Simulation summary

Crystal & Space group & Theory & Remark & Result \\
\hline
La3MoO6 & P-1 & r2SCAN & - & volume of the conventional unit cell 335.8 Å³; number of atoms in the cell 20; volume per atom 16.79 Å³ \\
MgCdZn2Te4 & R3m & r2SCAN & - & volume of the conventional unit cell (hexagonal axes) 755.8 Å³; number of formula units Z 3 \\
WPt2In & P4/mmm & PET-MAD-S 1.6 (machine-learned potential) & - & volume of the conventional unit cell 66.04 Å³; number of formula units Z 1 \\
YGa3 & Pm-3m & LDA & - & volume of the conventional unit cell 71.97 Å³; number of atoms in the cell 4 \\
Ba1 Bi1 Br1 Sr1 & #166 & HSE06 & - & volume of the conventional unit cell (hexagonal axes) 1019 Å³; number of formula units Z 6 \\
germanium disulfide (GeS$_2$) & #122 & PBEsol & - & volume of the conventional unit cell (12 atoms) 280.2 Å³ \\
SrSnP2O8 & C2/m & r2SCAN & - & volume of the conventional unit cell (Z = 2) 319.6 Å³ \\
tristrontium dibismuthide (Sr$_3$Bi$_2$) & #167 & HSE06 & - & volume of the conventional unit cell (hexagonal axes) 1390 Å³; number of formula units Z 6 \\
potassium sulfamate (KNH$_2$SO$_3$) & #57 & r2SCAN & - & volume of the conventional unit cell (Z = 4) 402.2 Å³; volume per atom 12.57 Å³ \\
IrSeBr & Pmn21 & r2SCAN+rVV10 & - & volume of the conventional unit cell (Z = 2) 126.5 Å³ \\
V2ZrTiSi4 & Pm & PET-OMAD-S (machine-learned potential) & - & volume of the conventional unit cell (8 atoms) 115.2 Å³; volume per atom 14.40 Å³ \\
Mn2 Ni7 Pt2 & #12 & PBEsol & - & volume of the conventional unit cell 256.9 Å³; number of atoms in the cell 22 \\
Mo1 S3 Te1 W1 & #156 & HSE06+D3(BJ) & - & volume of the conventional unit cell 108.3 Å³; number of formula units Z 1 \\
Ag1 Ga1 La1 & #187 & r2SCAN & - & volume of the conventional unit cell 143.9 Å³; number of atoms in the cell 6 \\
Ge1 Rb2 Te4 Zn1 & #121 & HSE06 & - & volume of the conventional unit cell (16 atoms) 564.5 Å³ \\
Sc4CoRh2 & R-3m & r2SCAN & - & volume of the conventional unit cell (hexagonal axes) 383.9 Å³; number of formula units Z 3 \\
C6H12Se2 & P-1 & rVV10 & - & volume of the conventional unit cell 411.6 Å³; number of atoms in the cell 40 \\
Al3 Fe4 Ge1 & #229 & HSE06 & doubtful & volume of the conventional unit cell 183.9 Å³; number of atoms in the cell 16 \\
L21 Co$_2$MnGe & - & r2SCAN & - & volume of the conventional unit cell 183.8 Å³; number of formula units Z 4 \\
Mg2TiZn6 & P6/mmm & vdW-DF & - & volume of the conventional unit cell 148.1 Å³; number of formula units Z 1 \\
As3 Ga8 N4 Sb1 & #156 & PET-OMAD-S (machine-learned potential) & - & volume of the conventional unit cell 274.2 Å³; number of atoms in the cell 16 \\
Fe1 Mn1 Pt6 & #225 & PET-OMat-S (machine-learned potential) & - & volume of the conventional unit cell (Z = 4) 480.8 Å³; volume per atom 15.02 Å³ \\
C2 Ir1 La1 & #76 & PBE & - & volume of the conventional unit cell 245.1 Å³; number of formula units Z 4; volume per atom 15.32 Å³ \\
Hf2 Se3 Te1 & #164 & r2SCAN+rVV10 & - & volume of the conventional unit cell 322.4 Å³; number of formula units Z 2 \\
Hg4 S3 Te3 Zn2 & #156 & PBEsol & doubtful & volume of the conventional unit cell (12 atoms) 332.0 Å³ \\
As2 O6 Pb1 & #162 & r2SCAN+rVV10 & - & volume of the conventional unit cell (Z = 1) 113.4 Å³ \\
MgPd5 & Cmmm & PET-OMat-S (machine-learned potential) & - & volume of the conventional unit cell 186.0 Å³; number of formula units Z 2 \\
Ca5Sb3 & I4/mcm & PBE & - & volume of the conventional unit cell 1008 Å³; number of atoms in the cell 32 \\
spinel magnesium scandium selenide & - & r2SCAN+rVV10 & - & volume of the conventional unit cell 1379 Å³; number of atoms in the cell 56 \\
Al1 N2 Y1 & #156 & LDA & - & volume of the conventional unit cell (4 atoms) 55.10 Å³; volume per atom 13.78 Å³ \\
zirconium germanate (ZrGeO$_4$) & #14 & PBEsol & - & volume of the conventional unit cell 132.0 Å³; number of atoms in the cell 12 \\
Ge1 Hf2 Si1 & #47 & PBE & - & volume of the conventional unit cell 73.38 Å³; number of atoms in the cell 4 \\